First-principles data

According to r²SCAN, tetragonal GaTaO$_{4}$ in I4$_{1}$md has a unit-cell volume (24 atoms) of 260.4 Å³. At the r²SCAN level, Ba3In3Al2 in Cmcm shows a unit-cell volume (32 atoms) of 1053 Å³. According to PET-MAD-S 1.6 (machine-learned potential), B1 ScN has a unit-cell volume of 89.85 Å³ and a number of atoms in the cell of 8. According to MACE-MPA-0+D3(BJ) (machine-learned potential), GdVO4 in P4/nbm has a unit-cell volume (Z = 2) of 146.8 Å³ and a volume per atom of 12.23 Å³. At the revPBE+D3(BJ) level, zinc-blende CdSe in F-43m shows a unit-cell volume of 226.8 Å³, a number of atoms in the cell of 8 and a volume per atom of 28.35 Å³. At the LDA level, cubic perovskite PbTiO$_{3}$ shows a unit-cell volume (Z = 1) of 58.70 Å³. According to SevenNet-0 (machine-learned potential), hexagonal HfW$_{2}$ in P6$_{3}$/mmc has a unit-cell volume of 222.2 Å³ and a number of atoms in the cell of 12. According to r2SCAN+rVV10, quadruple perovskite Cs$_{4}$Bi$_{2}$CdCl$_{12}$ has a unit-cell volume (hexagonal axes, 57 atoms) of 1814 Å³. At the HISS level, La2Al3Sn in Pmm2 shows a unit-cell volume (6 atoms) of 155.6 Å³. According to r²SCAN, tetragonal Hf$_{3}$Rh$_{2}$Pb$_{2}$ in I4/mmm has a unit-cell volume of 300.3 Å³, a number of atoms in the cell of 14 and a volume per atom of 21.45 Å³. According to MACE-MPA-0+D3(BJ) (machine-learned potential), triclinic Ge$_{3}$H$_{10}$Cl$_{2}$N$_{2}$O$_{4}$ in P$\bar{1}$ has a unit-cell volume (Z = 2) of 518.3 Å³ and a volume per atom of 12.34 Å³. According to GGA-PBEsol, orthorhombic BaNiSi in Cmce has a unit-cell volume (24 atoms) of 562.3 Å³. At the GGA-PBEsol level, the samarium nickel antimonide SmNi2Sb2 in P4/nmm (remark: not the ground state) shows a unit-cell volume of 193.1 Å³ and a number of atoms in the cell of 10. At the PBEsol+D3 level, rock-salt SrSe shows a unit-cell volume of 235.1 Å³ and a number of atoms in the cell of 8. According to r²SCAN, orthorhombic CaCuO$_{2}$ in Cmmm has a unit-cell volume of 192.2 Å³ and a number of formula units Z of 4. At the HSE12s+SOC level, tetragonal Ni$_{5}$CdP in P4/mmm shows a unit-cell volume of 84.08 Å³ and a number of formula units Z of 1.